[PBEsol] WSiC2 [P3m1]: elastic constant C33 = 512.5 GPa, elastic constant C44 = 50.39 GPa, Poisson's ratio (Hill average) = 0.327, longitudinal speed of sound in a polycrystal = 6.534 km/s, transverse speed of sound in a polycrystal = 3.311 km/s, elastic Debye temperature = 490.1 K
[PBEsol] delafossite LaCuO₂ [R3̄m, no. 166]: elastic constant C33 = 205.5 GPa, elastic constant C44 = 10.66 GPa, Poisson's ratio (Hill average) = 0.387, longitudinal speed of sound in a polycrystal = 5.146 km/s, transverse speed of sound in a polycrystal = 2.211 km/s, elastic Debye temperature = 285.5 K
[PBEsol] ZnSiN2 [R3m], -3% biaxial strain in the (0001) plane: elastic constant C33 = 432.8 GPa, elastic constant C44 = 74.38 GPa, energy relative to the unstrained cell = 26.40 meV/atom, mean in-plane stress, positive in tension = -13.44 GPa, Poisson's ratio (Hill average) = 0.308, longitudinal speed of sound in a polycrystal = 8.316 km/s
[PBEsol] Ga₂PAs [P3m1, no. 156]: elastic constant C33 = 170.7 GPa, elastic constant C44 = 38.13 GPa, Poisson's ratio (Hill average) = 0.244, Vickers hardness (empirical estimate) = 7.121 GPa, longitudinal speed of sound in a polycrystal = 5.402 km/s, transverse speed of sound in a polycrystal = 3.143 km/s
[PBEsol] D022 niobium trialuminide: elastic constant C33 = 284.7 GPa, elastic constant C44 = 110.2 GPa, highest zone-centre vibration of the computed cell = 396.1 cm⁻¹, Poisson's ratio (Hill average) = 0.176, longitudinal speed of sound in a polycrystal = 7.814 km/s, transverse speed of sound in a polycrystal = 4.900 km/s
[PBEsol] θ-tantalum(III) nitride: elastic constant C33 = 861.6 GPa, elastic constant C44 = 256.7 GPa, Poisson's ratio (Hill average) = 0.215, longitudinal speed of sound in a polycrystal = 6.820 km/s, transverse speed of sound in a polycrystal = 4.110 km/s, elastic Debye temperature = 615.5 K
[PBEsol] Hf₃TiB₈ (hafnium titanium boride) [P6/mmm, no. 191]: elastic constant C33 = 470.8 GPa, elastic constant C44 = 272.6 GPa, highest zone-centre vibration of the computed cell = 869.3 cm⁻¹, energy of mixing from TiB2 and HfB2 in the P6/mmm structure = 17.41 meV/atom, Poisson's ratio (Hill average) = 0.133, longitudinal speed of sound in a polycrystal = 7.857 km/s
[PBEsol] MgZnSe₂ (magnesium zinc selenide) [R3̄m, no. 166]: elastic constant C33 = 132.9 GPa, elastic constant C44 = 33.23 GPa, Poisson's ratio (Hill average) = 0.292, longitudinal speed of sound in a polycrystal = 4.742 km/s, transverse speed of sound in a polycrystal = 2.568 km/s, elastic Debye temperature = 318.1 K
[PBEsol] AlB2-type molybdenum diboride: elastic constant C33 = 413.6 GPa, elastic constant C44 = 155.1 GPa, highest zone-centre vibration of the computed cell = 851.8 cm⁻¹, Poisson's ratio (Hill average) = 0.279, longitudinal speed of sound in a polycrystal = 8.482 km/s, transverse speed of sound in a polycrystal = 4.695 km/s
[PBEsol] Ge₃Si [P4̄m2, no. 115]: elastic constant C33 = 126.5 GPa, elastic constant C44 = 65.25 GPa, Poisson's ratio (Hill average) = 0.211, Vickers hardness (empirical estimate) = 8.050 GPa, longitudinal speed of sound in a polycrystal = 5.597 km/s, transverse speed of sound in a polycrystal = 3.388 km/s
[PBEsol] Mg₂Ni₃N (magnesium nickel nitride) [R3̄m, no. 166]: elastic constant C33 = 241.1 GPa, elastic constant C44 = 38.21 GPa, Drude plasma energy (mean over directions) = 4.197 eV, Drude plasma energy (in the basal plane) = 3.522 eV, Drude plasma energy (along c) = 5.294 eV, resistivity times mean free path, ρλ (mean over directions) = 12.43 10⁻¹⁶ Ω m²
[PBEsol] ScYAl2N4 [R3m]: elastic constant C33 = 479.9 GPa, elastic constant C44 = 137.8 GPa, Poisson's ratio (Hill average) = 0.237, longitudinal speed of sound in a polycrystal = 9.025 km/s, transverse speed of sound in a polycrystal = 5.297 km/s, elastic Debye temperature = 798.1 K